HSE03 run on MnSe (R-3m) finished: total magnetic moment per formula unit = 0.00 Bohr magnetons
r²SCAN run on BaCd2GeSi (I4mm) finished: total magnetic moment per formula unit = 0.00 Bohr magnetons
HSE06 run on monoclinic LiHgGaS3 (Cc) finished: total magnetic moment per formula unit = 0.00 Bohr magnetons
r²SCAN run on tetragonal NiRh4 (I4/m) finished: total magnetic moment per formula unit = 1.8 Bohr magnetons
r²SCAN run on rhombohedral Ti3Nb2Ru2 (R-3m) finished: total magnetic moment per formula unit = 0.00 Bohr magnetons
r²SCAN run on tetragonal BaMn3Se4 (I-42m) finished: total magnetic moment per formula unit = 0.00 Bohr magnetons
r²SCAN run on tetragonal Be13C5N2 (P4/mmm) finished: total magnetic moment per formula unit = 0.00 Bohr magnetons
r²SCAN run on cubic K4NaU3O12 (Im-3m) finished: total magnetic moment per formula unit = 1.0 Bohr magnetons
PBE run on orthorhombic BaAgFeAs2 (F222) finished: total magnetic moment per formula unit = 0.00 Bohr magnetons
r²SCAN run on cubic La2Ir2O7 (Fd-3m) (remark: the magnetic order is undecided) finished: total magnetic moment per formula unit = 1.30 Bohr magnetons
r²SCAN run on Sc2HfO5 (Cmc21) finished: total magnetic moment per formula unit = 0.00 Bohr magnetons
r²SCAN run on tetragonal Ag2NiGeS4 (I-4) (remark: another spin order may be lower) finished: total magnetic moment per formula unit = 2.0 Bohr magnetons